DFT results

GFN1-xTB (tight binding) gives AlAs4GaIn2 in P3m1 a volume of the conventional unit cell (8 atoms) of 197.6 Å³.
DFT-PBEsol gives PdAg4Sn in C2/m a unit cell volume of 205.1 Å³, a number of atoms in the cell of 12 and a volume per atom of 17.09 Å³.
DFT-PBEsol predicts that C15 ZrZn2 in Fd-3m has a unit cell volume of 383.6 Å³, a number of atoms in the cell of 24 and a volume per atom of 15.98 Å³.
DFT (LDA) predicts that Hf4N4OS in Cmmm has a volume of the unit cell (20 atoms) of 358.3 Å³.
DFT (LDA) gives CaBe2Ge2 in P4/nmm a volume of the conventional unit cell (Z = 2) of 150.1 Å³ and a volume per atom of 15.01 Å³.
r2SCAN+U+rVV10 predicts that Br6MnPo in R-3 has a unit cell volume (hexagonal axes, 24 atoms) of 811.0 Å³.
hybrid DFT (HSE06) gives C3In3Y in P63/mmc a unit cell volume (Z = 2) of 226.3 Å³.
SevenNet-l3i5 (machine-learned potential) predicts that As2CdSn in P-4m2 has a conventional cell volume (4 atoms) of 118.3 Å³.
MACE-MPA-0 (machine-learned potential) predicts that B6HfSc2 in P6/mmm has a cell volume V (Z = 1) of 89.89 Å³.
DFT (r2SCAN) predicts that Ge4La2NiPd in Amm2 has a conventional cell volume of 323.8 Å³ and a number of atoms in the cell of 16.
DFT (LDA) predicts that Ba3Ge2Mg in Pn-3m has a volume of the unit cell (12 atoms) of 434.9 Å³.
BEEF-vdW gives TiS3 in P21/m a cell volume (Z = 2) of 160.5 Å³.